Calculations on tetragonal Ti$_{5}$MoSn$_{2}$ in I4/mmm, No. 139 with DFT-r2SCAN yield a N(E$_{F}$) including spin-orbit coupling of 0.79 per eV per atom.
With DFT-r2SCAN, we obtain for triclinic BaZnP$_{2}$O$_{7}$ in P$\bar{1}$, No. 2 a hull distance of 0.0 meV/atom, a cohesive energy of 5.37 eV/atom and a density of 4.34 g cm⁻³.
With DFT-r2SCAN, we obtain for pseudo-hollandite TlCr$_{5}$S$_{8}$ a principal EFG component V$_{zz}$ at the Tl site of -6.23 ×10²¹ V/m² and a Tl quadrupolar asymmetry parameter η$_{Q}$ of 0.17.
With HSE06+SOC, we obtain for electrons as charge carriers in trigonal Ca$_{3}$P$_{6}$O$_{6}$N$_{8}$ in P$\bar{3}$, No. 147 a thermoelectric power at 900 K and a carrier density of 1e+18 cm⁻³ of -641 μV/K, a thermoelectric power at 900 K and a carrier density of 1e+19 cm⁻³ of -443 μV/K, a thermoelectric power at 900 K and a carrier density of 1e+20 cm⁻³ of -255 μV/K and a thermoelectric power at 900 K and a carrier density of 1e+21 cm⁻³ of -107 μV/K.
With DFT-PBEsol, we obtain for hexagonal MgAuAs in P6$_{3}$mc, No. 186 a density of 8.548 g cm⁻³, an average distance from each atom to its closest neighbor of 2.688 angstrom, an a of 4.287 angstrom, a unit-cell edge length c of 7.231 angstrom and a Mg-site bond length averaged over the 12 nearest neighbours of 3.090 angstrom.
With DFT-r2SCAN, we obtain for the (001) facet of monoclinic Zn$_{3}$Mn$_{3}$O$_{8}$ in C2/m, No. 12 (top layer Mn, then Zn and, on the other side, top layer Zn, then O) an average surface formation energy of 1.41 J/m^2 and a half the trace of the mean surface stress tensor (tensile positive) of -1.2 N/m.
Calculations on TiSi$_{2}$(021) (Cmcm) deposited on rhombohedral KDyS$_{2}$(0001) with r2SCAN+rVV10 (remark: this method failed a lab check: work of separation) yield an interface separation energy of 0.353 J/m^2.
Calculations on fcc Pb(110) deposited on monoclinic GaTe(20$\bar{1}$) with r2SCAN+rVV10 yield a shortest interatomic distance across the interface of 3.43 angstrom and an interface dipole (ID) of -0.08 eV.
Calculations on orthorhombic CuAl in P2$_{1}$2$_{1}$2$_{1}$, No. 19 with DFT-r2SCAN yield an absorption cross section per unit volume of a small sphere in water from 400 to 700 nm of 7.9 μm²/μm³ and an absorption cross section per unit volume of a small sphere in water from 700 to 1350 nm of 2.2 μm²/μm³.
With DFT-r2SCAN, we obtain for monoclinic NaAg$_{2}$GaF$_{8}$ in C2/m, No. 12 a hull distance of 43 meV/atom, a cohesive energy of 3.50 eV/atom and a density of 4.63 g cm⁻³.
With r2SCAN+rVV10, we obtain for orthorhombic Cs$_{2}$CrS$_{3}$ in Cmce, No. 64 a Curie temp. of 10 K, a magnetic transition temperature from mean-field theory (MFT) of 20 K, a Weiss temperature of 20 K, a magnon energy bandwidth of 10 meV, a magnon stiffness constant D of 17 meV Å² and an A$_{ex}$ of 0.07 pJ/m.
Calculations on monoclinic B$_{4}$PoO$_{8}$ in C2/c, No. 15 with DFT-r2SCAN yield a mean Bader charge on boron atoms of 2.44 e, a mean Bader charge on polonium atoms of 2.54 e and a mean Bader charge on oxygen atoms of -1.54 e.
With r2SCAN+rVV10, we obtain for amorphous Se-Sb-Ga (23 at.% Sb and 17 at.% Ga, balance Se) (remark: a learned potential made the glass; this method failed its lab check; its conductivities tend to be low) a thermal conductivity (Allen-Feldman, 100 K) of 0.158 W/(m·K), a thermal conductivity (Allen-Feldman, 150 K) of 0.171 W/(m·K), a thermal conductivity (Allen-Feldman, 200 K) of 0.176 W/(m·K), a thermal conductivity (Allen-Feldman, 250 K) of 0.178 W/(m·K), a thermal conductivity (Allen-Feldman, 400 K) of 0.181 W/(m·K) and a thermal conductivity (Allen-Feldman, 500 K) of 0.182 W/(m·K).
With DFT-r2SCAN, we obtain for LaY2RhPd2Sn3 in Amm2 a modulus of rigidity of 41.4 GPa, a tensile modulus of 109 GPa, a lateral contraction ratio ν of 0.32, a density of 8.20 g cm⁻³, a bulk modulus under hydrostatic loading of 101 GPa and a universal anisotropy index A^U of 0.54.
Calculations on C14 HoOs$_{2}$ with DFT-r2SCAN yield an absorptive part of the interband relative permittivity at 3 eV of 20 and an absorptive part of the interband relative permittivity at 5 eV of 11.
With r2SCAN+U, we obtain for Y2NiMnO6 in P21/c (at 600 K) a median mean free path (MFP) of heat-conducting phonons of 21 nm, a median group velocity v$_{g}$ of the heat carriers of 3.6 km/s and a median τ of heat-carrying phonons of 4.7 ps.
Calculations on tetragonal VFeAu in I4mm, No. 107 with DFT-r2SCAN yield a density of states at the Fermi level of 0.50 per eV per atom.
With DFT-HSE06, we obtain for trigonal ordered Ga$_{0.25}$Al$_{0.75}$P in P3m1, No. 156 a calculated E$_{g}$^dir of 2.786 eV.
Calculations on a Li substitutional on Zn (Li$_\text{Zn}$) in orthorhombic ordered Mg$_{0.25}$Cd$_{0.5}$Zn$_{0.25}$O in Imma, No. 74 (in the growth that favours it most) with r2SCAN with HSE06 band edges (remark: further charges may be stable) yield a midgap formation energy of 0.48 eV.
With DFT-r2SCAN, we obtain for the (131) surface of Ti2S3 in C2/m (ending in Ti2S3 over Ti2S3) a half the trace of the surface stress tensor (tensile positive) of 1.0 N/m.
Calculations on Mg2CdZnTe4 in Cm with DFT-HSE06 yield a calculated bandgap energy of 2.3 eV.
With DFT-HSE06, we obtain for orthorhombic Pd$_{2}$Se$_{3}$ in Pbcn, No. 60 a calculated bandgap energy of 0.0 eV.
With revTPSS, we obtain for 3C-SiC in F-43m a longitudinal wave velocity v$_{l}$ of 12.1 km/s, a transverse sound velocity v$_{t}$ of 7.62 km/s and a Debye temperature T$_{D}$ of 1134 K. Experimentally, it has a longitudinal speed of sound of 11.2 km/s (cubic) and a Debye temperature of 1200 K (3C, quoted as acoustic-phonon Debye temperature, approximate). Experimentally, SiC (phase not stated) has a transverse speed of sound of 7.49 km/s.
With mTASK, we obtain for hexagonal CdTe in P6$_{3}$/mmc, No. 194 a density of electronic states g(E) within roughly 0.2 eV on either side of the Fermi level of 0.153 states/eV per atom and a mean Fermi velocity ⟨v$_{F}$⟩ of 3.531 10⁵ m/s.
With DFT-r2SCAN, we obtain for EuHfS3 in Pnma a Eu 5d PDOS per atom integrated over occupied states of 1.4, a Eu 4f PDOS per atom integrated over occupied states of 6.9, an occupied Eu 4f band center relative to the valence band maximum of -0.10 eV, a Hf 5d PDOS per atom integrated over occupied states of 2.6, a S 3p PDOS per atom integrated over occupied states of 4.7 and an occupied S 3p band center relative to the valence band maximum of -3.88 eV.
With DFT-r2SCAN, we obtain for hexagonal BaSe in P6$_{3}$/mmc, No. 194 a bulk modulus of 37 GPa. Experimentally, BaSe (Fm-3m) has a bulk modulus of 43 GPa (high-pressure x-ray diffraction).
With r2SCAN with HSE06 band edges, we obtain for Pm on Cu's site in LiCuCO3 in P21/c (remark: further charges may be stable) a 0–0 transition energy for electron capture starting from charge state +1 of 2.26 eV, a structural relaxation energy after a defect of charge +1 captures an electron of 1.00 eV, an avg. phonon energy (e⁻ capture at q = +1) of 59 meV, a classical activation energy for non-radiative electron capture by a centre of charge +1 of 0.39 eV, a photoluminescence peak energy for radiative recombination of a conduction-band electron with the defect in charge state +1 of 1.25 eV and a spectral width of the emission at T = 300 K (e⁻ capture, initial q = +1) of 0.64 eV.
With DFT (LDA), we obtain for rhombohedral ordered AlP$_{0.5}$Sb$_{0.5}$ in R3m, No. 160 a calculated E$_{g}$^dir of 0.481 eV.
Calculations on cubic ZnBe$_{3}$Se$_{4}$ in P$\bar{4}$3m, No. 215 with r2SCAN+rVV10 with independent particles and HSE06's gap yield a ν$_{d}$ of 21.7.
Calculations on MnZrSe4 in C2/m with r2SCAN+rVV10 yield a vibrational contribution to the free energy at 50 K of 27 meV/atom, a vibrational contribution to the free energy at 100 K of 22 meV/atom, a vibrational contribution to the free energy at 200 K of 0.0 meV/atom, a vibrational contribution to the free energy at 298 K of -33 meV/atom, a vibrational contribution to the free energy at 600 K of -177 meV/atom and a vibrational contribution to the free energy at 1000 K of -428 meV/atom.
With r2SCAN+rVV10, we obtain for tetragonal ZnSiAs$_{2}$(101) deposited on hexagonal GdInO$_{3}$(11$\bar{2}$0) an interface separation energy of 0.719 J/m^2, a shortest interatomic distance across the interface of 1.92 angstrom and an interface dipole (ID) of 0.203 eV.
Calculations on tetragonal La$_{2}$ZnGa in P4/mmm, No. 123 with DFT-r2SCAN yield a lightness (L*) of 83, an a* of -2, a CIE b* of 1 and a C* (CIELAB color) of 2.